First-principles data

Crystal & Theory & Remark & Result \\
\hline
cubic TmIn$_{3}$(111) with a hexagonal Nb$_{4}$AlC$_{3}$(0001) overlayer & r²SCAN+rVV10 & - & interfacial work of separation 3.53 J/m²; shortest interatomic distance across the interface 3.03 angstrom; work function difference (film minus the substrate) 0.46 eV \\
hexagonal Al$_{5}$C$_{3}$N(0001) with a hexagonal WSe$_{2}$(0001) overlayer & r²SCAN+rVV10 & - & interfacial work of separation 0.536 J/m²; shortest interatomic distance across the interface 2.86 angstrom; interfacial dipole -0.129 eV \\
hexagonal MgMoN$_{2}$(0001) with a cubic Al(111) overlayer & r²SCAN+rVV10 & this method failed a lab check: work of separation & interfacial work of separation 1.43 J/m² \\
hexagonal BeO(11-20) with a cubic Nb(110) overlayer & r²SCAN+rVV10 & this method failed a lab check: work of separation & interfacial work of separation 1.30 J/m² \\
R-3m Al4C3(0001) on I41/amd ZrSiO4(100) & r²SCAN+rVV10 & - & interfacial work of separation 1.02 J/m²; shortest interatomic distance across the interface 1.88 angstrom; interfacial dipole 0.22 eV \\
orthorhombic Gd$_{3}$NbO$_{7}$(010) with a cubic SrMnO$_{3}$(100) overlayer & r²SCAN+rVV10 & - & interfacial work of separation 1.76 J/m²; shortest interatomic distance across the interface 1.73 angstrom; interfacial dipole 0.528 eV \\
P63/mmc Cr2AlC(0001) on Pnma Ca2Ge(011) & r²SCAN+rVV10 & this method failed a lab check: work of separation & interfacial work of separation 2.25 J/m² \\
Sb(0001) on a rock salt-type NaF(001) substrate & r²SCAN+rVV10 & this method failed a lab check: a work of adhesion's change between two substrates & interfacial work of separation 0.18 J/m²; W$_{ad}$ (capped at 2γ_metal) 0.18 J/m²; contact angle θ 114 degrees \\
cubic AlAs(110) with a hexagonal Ti$_{3}$Se$_{4}$(10-10) overlayer & r²SCAN+rVV10 & this method failed a lab check: work of separation & interfacial work of separation 0.963 J/m² \\
tetragonal Ba$_{2}$ZrS$_{4}$(001) with a rhombohedral NiS(02-21) overlayer & r²SCAN+rVV10 & this method failed a lab check: work of separation & interfacial work of separation 0.814 J/m² \\
Ir(001) on a zabuyelite-type Li$_{2}$CO$_{3}$(001) substrate & r²SCAN+rVV10 & this method failed a lab check: a work of adhesion's change between two substrates & interfacial work of separation 0.51 J/m²; W$_{ad}$ (capped at 2γ_metal) 0.51 J/m²; contact angle θ 149 degrees \\
rhombohedral Sb$_{2}$Te$_{3}$(0001) with a cubic CoSi$_{2}$(111) overlayer & r²SCAN+rVV10 & this method failed a lab check: work of separation & interfacial work of separation 0.55 J/m² \\